Computed values

compound & symmetry & theory & remark & result \\
\hline
tetragonal BaRhIrGa2 & I-4m2, tetragonal & r²SCAN+rVV10+SOC & - & volume of the conventional unit cell 201.9 Å³; number of formula units Z 2; volume per atom 20.19 Å³ \\
CsZr2Au3Ga3 & P-6m2 & r²SCAN+rVV10 & - & volume of the conventional unit cell 204.8 Å³; number of atoms in the cell 9; volume per atom 22.75 Å³ \\
hexagonal WNb3C4 & P-6m2, hexagonal & AM05 & - & volume of the conventional unit cell 88.99 Å³; number of atoms in the cell 8; volume per atom 11.12 Å³ \\
zincite (ZnO) & - & AM05 & - & volume of the conventional unit cell 47.36 Å³; number of atoms in the cell 4 \\
Sn6Ge & R-3 & r²SCAN & - & volume of the conventional unit cell (hexagonal axes) 1401 Å³; number of formula units Z 6; volume per atom 33.36 Å³ \\
trigonal CoAlWO6 & P312, trigonal & r²SCAN & - & volume of the conventional unit cell (Z = 1) 83.34 Å³ \\
orthorhombic SrPtSn4 & Cmcm, orthorhombic & r²SCAN & - & volume of the conventional unit cell 621.1 Å³; number of atoms in the cell 24; volume per atom 25.88 Å³ \\
hexagonal AlS & P63/mmc, hexagonal & HSE06+D3 & - & volume of the conventional unit cell (8 atoms) 176.4 Å³; volume per atom 22.05 Å³ \\
tetragonal CuAlSn2P4 & I-42m, tetragonal & r²SCAN+rVV10 & - & volume of the conventional unit cell 349.3 Å³; number of atoms in the cell 16 \\
ZnTe & R3m & HSE06+D3 & - & volume of the conventional unit cell (hexagonal axes, 30 atoms) 826.2 Å³; volume per atom 27.54 Å³ \\
KPt4CdSi2 & I-42m & r²SCAN & - & volume of the conventional unit cell 391.7 Å³; number of formula units Z 2 \\
Pt4Ag3 & I4/mmm & r²SCAN & - & volume of the conventional unit cell (14 atoms) 224.3 Å³; volume per atom 16.02 Å³ \\
PdPS & P21/c & HSEsol & - & volume of the conventional unit cell (Z = 4) 204.2 Å³ \\
monoclinic AuZnP3 & C2/m, monoclinic & SevenNet-0 (machine-learned potential) & - & volume of the conventional unit cell (20 atoms) 378.6 Å³; volume per atom 18.93 Å³ \\
hexagonal Li10Si2As & P-6m2, hexagonal & PBE & - & volume of the conventional unit cell 222.3 Å³; number of formula units Z 1 \\
tetragonal LaZn2PN4 & I-42m, tetragonal & r²SCAN & - & volume of the conventional unit cell 190.9 Å³; number of formula units Z 2 \\
orthorhombic TiNiGe & Pnma, orthorhombic & PBEsol & - & volume of the conventional unit cell 161.9 Å³; number of formula units Z 4 \\
tetragonal PbVO2H & P4/mmm, tetragonal & r²SCAN+rVV10 & not the ground state & volume of the conventional unit cell 57.43 Å³; number of atoms in the cell 5 \\
rhombohedral Nb2CrMo3 & R-3m, rhombohedral & r²SCAN & - & volume of the conventional unit cell (hexagonal axes, 18 atoms) 292.9 Å³ \\
orthorhombic Fe2CoCu & Pmmm, orthorhombic & PET-OMat-S (machine-learned potential) & - & volume of the conventional unit cell 45.72 Å³; number of atoms in the cell 4 \\
tetragonal BeMg3S4 & I-42m, tetragonal & HSE06 & - & volume of the conventional unit cell (16 atoms) 324.2 Å³ \\
A15 Cr3Ru & - & GAM & - & volume of the conventional unit cell 97.86 Å³; number of formula units Z 2 \\
NiBSe3 & C2/m & r²SCAN+rVV10 & - & volume of the conventional unit cell (20 atoms) 360.2 Å³ \\
trigonal AuCuSn2 & P3m1, trigonal & MACE-MPA-0 (machine-learned potential) & - & volume of the conventional unit cell 258.9 Å³; number of atoms in the cell 12 \\